{"formula": "orthorhombic YTe₂Se", "sg": "Cmcm, no. 63", "xc": "r2SCAN+rVV10", "hyperbolic bandwidth [eV]": 2.06, "mean ε2 over 800–2500 nm (interband only, no Drude term)": 10}
{"formula": "monoclinic IrNi₂Co", "sg": "P2/m, no. 10", "xc": "DFT (r2SCAN)", "hyperbolic bandwidth [eV]": 0.00, "mean ε2 over 800–2500 nm (interband only, no Drude term)": 56}
{"formula": "Ca2RhSi", "sg": "R3m", "xc": "r2SCAN+rVV10", "hyperbolic bandwidth [eV]": 0.26, "mean ε2 over 800–2500 nm (interband only, no Drude term)": 16}
{"formula": "CaAu4Zn2Sn", "sg": "R-3m", "xc": "DFT (r2SCAN)", "hyperbolic bandwidth [eV]": 0.00, "mean ε2 over 800–2500 nm (interband only, no Drude term)": 45}
{"formula": "orthorhombic CoFe₃", "sg": "Cmme, no. 67", "xc": "DFT (r2SCAN)", "hyperbolic bandwidth [eV]": 0.00, "mean ε2 over 800–2500 nm (interband only, no Drude term)": 26}
{"formula": "ScHfZr2", "sg": "R3m", "xc": "DFT (r2SCAN)", "hyperbolic bandwidth [eV]": 0.00, "mean ε2 over 800–2500 nm (interband only, no Drude term)": 45}
{"formula": "rhombohedral V₄C₃", "sg": "R3̄m, no. 166", "xc": "DFT (r2SCAN)", "hyperbolic bandwidth [eV]": 0.00, "mean ε2 over 800–2500 nm (interband only, no Drude term)": 48}
{"formula": "hexagonal ordered Zr₀.₅Ti₀.₅Zn₃", "sg": "P6̄m2, no. 187", "xc": "DFT (r2SCAN)", "hyperbolic bandwidth [eV]": 0.00, "mean ε2 over 800–2500 nm (interband only, no Drude term)": 33}
{"formula": "Pt2Te3", "sg": "R-3m", "xc": "r2SCAN+rVV10", "hyperbolic bandwidth [eV]": 0.00, "mean ε2 over 800–2500 nm (interband only, no Drude term)": 52}
{"formula": "SrRu2Sn3", "sg": "Cmcm", "xc": "DFT (r2SCAN)", "hyperbolic bandwidth [eV]": 0.00, "mean ε2 over 800–2500 nm (interband only, no Drude term)": 28}
{"formula": "Hf6RhTe2", "sg": "P-62m", "xc": "DFT (r2SCAN)", "hyperbolic bandwidth [eV]": 0.19, "mean ε2 over 800–2500 nm (interband only, no Drude term)": 36}
{"formula": "hexagonal In₃AgPd₂La₃", "sg": "P6̄2m, no. 189", "xc": "DFT (r2SCAN)", "hyperbolic bandwidth [eV]": 0.00, "mean ε2 over 800–2500 nm (interband only, no Drude term)": 32}
{"formula": "monoclinic InCu₂Mg₂", "sg": "C2/m, no. 12", "xc": "DFT (r2SCAN)", "hyperbolic bandwidth [eV]": 0.00, "mean ε2 over 800–2500 nm (interband only, no Drude term)": 41}
{"formula": "tetragonal PtPd₉Ti₂", "sg": "P4/mmm, no. 123", "xc": "DFT (r2SCAN)", "hyperbolic bandwidth [eV]": 0.00, "mean ε2 over 800–2500 nm (interband only, no Drude term)": 49}
{"formula": "PdTe", "sg": "R3m", "xc": "DFT (r2SCAN)", "hyperbolic bandwidth [eV]": 0.00, "mean ε2 over 800–2500 nm (interband only, no Drude term)": 35}
{"formula": "orthorhombic In₉Pd₂La₃", "sg": "Immm, no. 71", "xc": "DFT (r2SCAN)", "hyperbolic bandwidth [eV]": 0.00, "mean ε2 over 800–2500 nm (interband only, no Drude term)": 38}
{"formula": "tetragonal Ir₃NiSi₂", "sg": "P4̄m2, no. 115", "xc": "DFT (r2SCAN)", "hyperbolic bandwidth [eV]": 0.00, "mean ε2 over 800–2500 nm (interband only, no Drude term)": 36}
{"formula": "tetragonal Ga₂Rh₂Mg", "sg": "P4/mbm, no. 127", "xc": "DFT (r2SCAN)", "hyperbolic bandwidth [eV]": 0.00, "mean ε2 over 800–2500 nm (interband only, no Drude term)": 19}
{"formula": "tetragonal AuPd₃Yb₂Si₄", "sg": "P4̄m2, no. 115", "xc": "DFT (r2SCAN)", "hyperbolic bandwidth [eV]": 0.00, "mean ε2 over 800–2500 nm (interband only, no Drude term)": 38}
{"formula": "tetragonal ZnYGe₂", "sg": "I4/mmm, no. 139", "xc": "DFT (r2SCAN)", "hyperbolic bandwidth [eV]": 0.00, "mean ε2 over 800–2500 nm (interband only, no Drude term)": 40}
{"formula": "tetragonal AuCu₂Sc", "sg": "I4/mmm, no. 139", "xc": "DFT (r2SCAN)", "hyperbolic bandwidth [eV]": 0.00, "mean ε2 over 800–2500 nm (interband only, no Drude term)": 22}
{"formula": "orthorhombic NbTaB₃", "sg": "Cmcm, no. 63", "xc": "DFT (r2SCAN)", "hyperbolic bandwidth [eV]": 0.00, "mean ε2 over 800–2500 nm (interband only, no Drude term)": 45}
{"formula": "trigonal Sn₂Ga₂MgBa", "sg": "P3̄m1, no. 164", "xc": "DFT (r2SCAN)", "hyperbolic bandwidth [eV]": 0.00, "mean ε2 over 800–2500 nm (interband only, no Drude term)": 39}
{"formula": "tetragonal Ga₃Cu₄PdCa₂", "sg": "P4̄m2, no. 115", "xc": "DFT (r2SCAN)", "hyperbolic bandwidth [eV]": 0.00, "mean ε2 over 800–2500 nm (interband only, no Drude term)": 39}